Simulation summary

La3Bi (Pm-3m) by r2SCAN+rVV10 => elastic shear modulus 24.1 GPa, Young's modulus (Y) 61.8 GPa, Poisson's ratio σ 0.28, theoretical density 8.15 g/cm³, bulk modulus (K) 47.4 GPa, universal anisotropic index 0.75